{"compound": "Ba2InAlSe5", "space_group": "Cmc21", "method": "r²SCAN+rVV10", "constant-volume heat capacity at 50 K [J/(mol K)]": 97.2, "constant-volume heat capacity at 100 K [J/(mol K)]": 163.8, "constant-volume heat capacity at 200 K [J/(mol K)]": 203.4, "constant-volume heat capacity at 298 K [J/(mol K)]": 214.2, "constant-volume heat capacity at 600 K [J/(mol K)]": 221.4, "constant-volume heat capacity at 1000 K [J/(mol K)]": 223.2}
{"compound": "Ca2CuZn2P3", "space_group": "P63/mmc, hexagonal", "method": "r²SCAN", "constant-volume heat capacity at 50 K [J/(mol K)]": 43.2, "constant-volume heat capacity at 100 K [J/(mol K)]": 110.4, "constant-volume heat capacity at 200 K [J/(mol K)]": 166.4, "constant-volume heat capacity at 298 K [J/(mol K)]": 183.2, "constant-volume heat capacity at 600 K [J/(mol K)]": 195.2, "constant-volume heat capacity at 1000 K [J/(mol K)]": 197.6}
{"compound": "SrBi2Se4", "space_group": "R-3m, rhombohedral", "method": "r²SCAN+rVV10", "constant-volume heat capacity at 50 K [J/(mol K)]": 86.8, "constant-volume heat capacity at 100 K [J/(mol K)]": 140.7, "constant-volume heat capacity at 200 K [J/(mol K)]": 165.2, "constant-volume heat capacity at 298 K [J/(mol K)]": 170.1, "constant-volume heat capacity at 600 K [J/(mol K)]": 173.6, "constant-volume heat capacity at 1000 K [J/(mol K)]": 174.3}
{"compound": "FeCoP", "space_group": "Pnma, orthorhombic", "method": "r²SCAN", "constant-volume heat capacity at 50 K [J/(mol K)]": 6.9, "constant-volume heat capacity at 100 K [J/(mol K)]": 27.9, "constant-volume heat capacity at 200 K [J/(mol K)]": 54.0, "constant-volume heat capacity at 298 K [J/(mol K)]": 63.9, "constant-volume heat capacity at 600 K [J/(mol K)]": 71.7, "constant-volume heat capacity at 1000 K [J/(mol K)]": 73.8}
{"compound": "TiRhAs", "space_group": "F-43m, cubic", "method": "r²SCAN", "constant-volume heat capacity at 50 K [J/(mol K)]": 12.6, "constant-volume heat capacity at 100 K [J/(mol K)]": 39.0, "constant-volume heat capacity at 200 K [J/(mol K)]": 62.1, "constant-volume heat capacity at 298 K [J/(mol K)]": 68.7, "constant-volume heat capacity at 600 K [J/(mol K)]": 73.2, "constant-volume heat capacity at 1000 K [J/(mol K)]": 74.1}
{"compound": "Ba3YScS6", "space_group": "R-3c, rhombohedral", "method": "r²SCAN+rVV10", "constant-volume heat capacity at 50 K [J/(mol K)]": 79, "constant-volume heat capacity at 100 K [J/(mol K)]": 168, "constant-volume heat capacity at 200 K [J/(mol K)]": 236, "constant-volume heat capacity at 298 K [J/(mol K)]": 256, "constant-volume heat capacity at 600 K [J/(mol K)]": 270, "constant-volume heat capacity at 1000 K [J/(mol K)]": 273}
{"compound": "PbFCl-type NdSF", "method": "r²SCAN", "constant-volume heat capacity at 50 K [J/(mol K)]": 13.8, "constant-volume heat capacity at 100 K [J/(mol K)]": 37.8, "constant-volume heat capacity at 200 K [J/(mol K)]": 60.9, "constant-volume heat capacity at 298 K [J/(mol K)]": 68.1, "constant-volume heat capacity at 600 K [J/(mol K)]": 72.9, "constant-volume heat capacity at 1000 K [J/(mol K)]": 74.1}
{"compound": "wurtzite BAs", "method": "r²SCAN", "constant-volume heat capacity at 50 K [J/(mol K)]": 3.2, "constant-volume heat capacity at 100 K [J/(mol K)]": 12.4, "constant-volume heat capacity at 200 K [J/(mol K)]": 25.4, "constant-volume heat capacity at 298 K [J/(mol K)]": 34.0, "constant-volume heat capacity at 600 K [J/(mol K)]": 44.6, "constant-volume heat capacity at 1000 K [J/(mol K)]": 47.8, "expt.": "BAs (zincblende, F-43m): heat capacity 34 J/(mol K) (300 K)"}
{"compound": "Ba3SrBiO6", "space_group": "R-3, rhombohedral", "method": "r²SCAN", "constant-volume heat capacity at 50 K [J/(mol K)]": 77, "constant-volume heat capacity at 100 K [J/(mol K)]": 151, "constant-volume heat capacity at 200 K [J/(mol K)]": 220, "constant-volume heat capacity at 298 K [J/(mol K)]": 245, "constant-volume heat capacity at 600 K [J/(mol K)]": 266, "constant-volume heat capacity at 1000 K [J/(mol K)]": 272}
{"compound": "BaSrGa4O8", "space_group": "Imm2, orthorhombic", "method": "r²SCAN", "constant-volume heat capacity at 50 K [J/(mol K)]": 62, "constant-volume heat capacity at 100 K [J/(mol K)]": 134, "constant-volume heat capacity at 200 K [J/(mol K)]": 223, "constant-volume heat capacity at 298 K [J/(mol K)]": 270, "constant-volume heat capacity at 600 K [J/(mol K)]": 323, "constant-volume heat capacity at 1000 K [J/(mol K)]": 339}
{"compound": "K2ThTeO6", "space_group": "Fm-3m", "method": "r²SCAN", "constant-volume heat capacity at 50 K [J/(mol K)]": 43, "constant-volume heat capacity at 100 K [J/(mol K)]": 105, "constant-volume heat capacity at 200 K [J/(mol K)]": 171, "constant-volume heat capacity at 298 K [J/(mol K)]": 203, "constant-volume heat capacity at 600 K [J/(mol K)]": 235, "constant-volume heat capacity at 1000 K [J/(mol K)]": 244}
{"compound": "Ba2MnZn2As2O2", "space_group": "I4/mmm, tetragonal", "method": "r²SCAN", "constant-volume heat capacity at 50 K [J/(mol K)]": 70.2, "constant-volume heat capacity at 100 K [J/(mol K)]": 143.1, "constant-volume heat capacity at 200 K [J/(mol K)]": 194.4, "constant-volume heat capacity at 298 K [J/(mol K)]": 209.7, "constant-volume heat capacity at 600 K [J/(mol K)]": 220.5, "constant-volume heat capacity at 1000 K [J/(mol K)]": 223.2}
{"compound": "NaCuMnSe2", "space_group": "P3m1", "method": "r²SCAN", "constant-volume heat capacity at 50 K [J/(mol K)]": 49.0, "constant-volume heat capacity at 100 K [J/(mol K)]": 90.5, "constant-volume heat capacity at 200 K [J/(mol K)]": 114.0, "constant-volume heat capacity at 298 K [J/(mol K)]": 119.5, "constant-volume heat capacity at 600 K [J/(mol K)]": 123.5, "constant-volume heat capacity at 1000 K [J/(mol K)]": 124.5}
{"compound": "Sr4MnTiO8", "space_group": "Cmmm, orthorhombic", "method": "r²SCAN+U", "constant-volume heat capacity at 50 K [J/(mol K)]": 42, "constant-volume heat capacity at 100 K [J/(mol K)]": 126, "constant-volume heat capacity at 200 K [J/(mol K)]": 232, "constant-volume heat capacity at 298 K [J/(mol K)]": 283, "constant-volume heat capacity at 600 K [J/(mol K)]": 329, "constant-volume heat capacity at 1000 K [J/(mol K)]": 342}
{"compound": "Ba3Al2P4", "space_group": "C2/c, monoclinic", "method": "r²SCAN+rVV10", "constant-volume heat capacity at 50 K [J/(mol K)]": 65.7, "constant-volume heat capacity at 100 K [J/(mol K)]": 126.9, "constant-volume heat capacity at 200 K [J/(mol K)]": 185.4, "constant-volume heat capacity at 298 K [J/(mol K)]": 204.3, "constant-volume heat capacity at 600 K [J/(mol K)]": 218.7, "constant-volume heat capacity at 1000 K [J/(mol K)]": 222.3}
{"compound": "BaBiCuSe3", "space_group": "P21/m, monoclinic", "method": "r²SCAN+rVV10", "constant-volume heat capacity at 50 K [J/(mol K)]": 76.8, "constant-volume heat capacity at 100 K [J/(mol K)]": 121.8, "constant-volume heat capacity at 200 K [J/(mol K)]": 141.6, "constant-volume heat capacity at 298 K [J/(mol K)]": 145.8, "constant-volume heat capacity at 600 K [J/(mol K)]": 148.8, "constant-volume heat capacity at 1000 K [J/(mol K)]": 149.4}